Q: What does r2SCAN give for Zr2VSi in Pbcm (remark: the magnetic order is undecided)?
A: The total spin moment is 0.00 μB/formula unit.

Task: estimate the r2SCAN result for Gd3Mg2Au3In in Amm2.
Answer: net magnetic moment 0.00 μB/formula unit

Q: What does r2SCAN give for PtGe in P63/mmc?
A: The net moment is 0.00 μB per formula unit.

Q: What does r2SCAN give for Cs3RbGeSi3 in P-43n?
A: The net magnetic moment per formula unit is 0.00 μB.

Q: What does r2SCAN give for Cs2LiDyBr6 in P4/mmm, No. 123 (remark: another spin order may be lower)?
A: The total magnetic moment per formula unit is 5.0 μB.

Q: What does r2SCAN+rVV10 give for Cs7S4I8 in C222, No. 21?
A: The total magnetic moment is 0.00 μB/formula unit.

Task: estimate the r2SCAN result for Ge2SiO6 in Ibam, No. 72.
Answer: total magnetic moment 0.00 μB/formula unit

Task: estimate the HSEsol result for Cs2SnI2Cl2 in Pbam.
Answer: net magnetic moment 0.00 μB per formula unit

Task: estimate the r2SCAN+U result for Co9Au6O20 in R-3m, No. 166.
Answer: net moment 17.00 μB per formula unit

Task: estimate the r2SCAN result for SrAgMnAs2 in I-4m2, No. 119 (remark: another spin order may be lower).
Answer: magnetic moment per formula unit 4.02 μB

Task: estimate the r2SCAN+rVV10 result for Tl2Nb4O11 in C2, No. 5.
Answer: magnetic moment per formula unit 0.00 μB

Task: estimate the r2SCAN result for Co3RuNi4Si4 in Pm, No. 6 (remark: another spin order may be lower).
Answer: total magnetic moment per formula unit 3.94 μB

Q: What does rev-vdW-DF2 give for Zr7SnMo16O64 in C2/m, No. 12?
A: The magnetic moment is 0.00 μB/formula unit.

Task: estimate the r2SCANh result for BiMg16In7P8N32 in Cm, No. 8.
Answer: magnetic moment per formula unit 0.00 μB

Task: estimate the r2SCAN result for Sr3MgTcO6 in R-3c, No. 167.
Answer: total magnetic moment per formula unit 0.00 μB

Q: What does r2SCAN give for PbScO2 in R-3m, No. 166?
A: The net moment is 0.00 μB/formula unit.

Q: What does r2SCAN+rVV10 give for Hg4SiO4 in P-42_1c, No. 114?
A: The net magnetic moment is 0.00 μB/formula unit.

Task: estimate the r2SCAN result for Ba2UHfO6 in Fm-3m, No. 225.
Answer: net moment 2.0 μB/formula unit

Task: estimate the r2SCAN result for Er7Au2Po2 in Imm2 (remark: 4f moments left out).
Answer: net moment per formula unit 0.00 μB

Q: What does r2SCAN+rVV10 give for CaIn2Te4 in I-4, No. 82?
A: The net moment per formula unit is 0.00 μB.

Task: estimate the r2SCAN result for ZnTa2N4 in P2_12_12_1, No. 19.
Answer: total spin moment per formula unit 0.00 μB

Q: What does r2SCAN+U give for Ag4NiF7 in P-1, No. 2?
A: The net magnetic moment is 0.00 μB/formula unit.

Task: estimate the DD-RSH-CAM result for Gd2CN2O2 in P-3m1, No. 164 (remark: other calculations of this phase find no net moment).
Answer: magnetic moment 14.0 μB per formula unit

Task: estimate the r2SCAN result for Ga2B3 in Cmmm.
Answer: magnetic moment per formula unit 0.00 μB